Within r²SCAN+rVV10, VNiTe2 [Cmce, No. 64] is found to have a magnitude of the V quadrupole coupling constant of 2.96 MHz and a highest V NQR frequency of 0.628 MHz.
La3PTe2 [C2/c, No. 15] was studied in r²SCAN+rVV10, where its reflectance at 450 nm equals 25 %, its reflectance at 550 nm equals 22 %, its reflectance at 633 nm equals 15 % and its reflectance at 650 nm equals 13 %.
CoTi2B2 [Cmmm, No. 65] was studied in r2SCAN, where its σ_abs/V for a small spherical nanoparticle in water at λ = 400–700 nm equals 10 μm²/μm³ and its σ_abs/V for a small spherical nanoparticle in water at λ = 700–1350 nm equals 5.8 μm²/μm³.
Within PBEsol, Sn4InPd2Au [P-3m1, No. 164] is found to have a lowest optical phonon frequency at Γ (imaginary shown as negative) of 43.58 cm^-1.
AgSc4AlSe8 [P-42m] (-2.4% uniaxial strain along [100]) was studied in LDA, where its electron effective mass m* equals 2.37 m₀.
Within r2SCAN, amorphous 78.8SiO2-21.2Al2O3 (mol%) (remark: a learned potential made the glass) is found to have a DC dielectric constant of 4.575.
Within r2SCAN, Se replacing O in a-La40O60 (arithmetic mean over sites) (remark: the same calculation in HSE06 failed its lab check; a learned potential made the glass) is found to have a (+2/+1) level relative to the valence band maximum of 1.46 eV, a (+1/0) level relative to the valence band maximum of 0.61 eV, a (0/-1) level relative to the valence band maximum of 3.35 eV and a (+2/0) level relative to the valence band maximum of 1.04 eV.
Ga5Mo2 [P4/mbm, No. 127] was studied in r2SCAN, where its mean atomic volume equals 15.8 Å³/atom.